otavite (CdCO3)
functional: PBEsol
cell volume V (hexagonal axes): 342.9 Å³
number of formula units Z: 6

RbSrCl3 (Pm-3m)
functional: r²SCAN
unit cell volume: 180.0 Å³
number of atoms in the cell: 5
volume per atom: 36.01 Å³

FeO4 (C2/c)
functional: PET-OMAD-S+D3(BJ) (machine-learned potential)
cell volume (Z = 4): 253.5 Å³

Ti3O5 (C2/m)
functional: r²SCAN
volume of the conventional unit cell: 346.9 Å³
number of atoms in the cell: 32

Na2Be2AsP (Imma)
functional: r²SCAN
cell volume: 395.6 Å³
number of formula units Z: 4

SnGeO4 (P21/m)
functional: MACE-MPA-0+D3(BJ) (machine-learned potential)
remark: doubtful
conventional cell volume: 148.6 Å³
number of formula units Z: 2
volume per atom: 12.39 Å³

TaSiC2 (P3m1)
functional: PET-OMat-S (machine-learned potential)
volume of the conventional unit cell: 148.6 Å³
number of atoms in the cell: 12
volume per atom: 12.38 Å³

Pb5Se4Te (I4/m)
functional: r2SCAN+rVV10
unit cell volume: 598.8 Å³
number of formula units Z: 2
volume per atom: 29.94 Å³

Ga3AlN2P2 (P3m1)
functional: PBEsol
unit cell volume (8 atoms): 122.2 Å³

Pb2TeSe (Pmmm)
functional: HSE06
unit cell volume: 384.0 Å³
number of formula units Z: 3
volume per atom: 32.00 Å³

cubic InN
functional: PBEsol
cell volume V: 124.2 Å³
number of atoms in the cell: 8
volume per atom: 15.52 Å³

ScAl2Si2 (P-3m1)
functional: HSE06
cell volume (5 atoms): 91.82 Å³
volume per atom: 18.36 Å³

ScTi2Sb (Cmcm)
functional: r²SCAN
unit cell volume (Z = 4): 323.4 Å³

ordered Mg0.75Cd0.25O (Pmmm)
functional: PET-OMat-S+D3(BJ) (machine-learned potential)
volume of the conventional unit cell: 83.95 Å³
number of atoms in the cell: 8

wurtzite SiGe
functional: Tersoff (force field)
conventional cell volume: 85.09 Å³
number of formula units Z: 2

Zr3NiGe2Si2 (Pmm2)
functional: PBEsol
volume of the conventional unit cell: 134.2 Å³
number of atoms in the cell: 8

Ga6AlPSb6 (Imm2)
functional: PET-OMat-S (machine-learned potential)
unit cell volume: 797.7 Å³
number of atoms in the cell: 28

NaBiO2 (P4mm)
functional: SevenNet-l3i5 (machine-learned potential)
remark: doubtful: it relaxed to a cell whose proportions differ from the given one's by over 8%
conventional cell volume: 67.77 Å³
number of formula units Z: 1

CoNiSi (F-43m)
functional: r²SCAN
conventional cell volume: 152.5 Å³
number of atoms in the cell: 12

CaP3NOF18 (P1)
functional: r2SCAN+rVV10
unit cell volume (24 atoms): 301.2 Å³

LaNaOS (P4/nmm)
functional: BEEF-vdW
conventional cell volume (Z = 2): 163.1 Å³

WMoS4 (P-3m1)
functional: r2SCAN+rVV10
volume of the conventional unit cell (12 atoms): 219.4 Å³

ordered Ba0.75Sr0.25F2 (Pm-3m)
functional: PET-OMAD-S (machine-learned potential)
unit cell volume (12 atoms): 222.5 Å³

TiGe2O6 (C2)
functional: r²SCAN
volume of the unit cell: 270.7 Å³
number of atoms in the cell: 18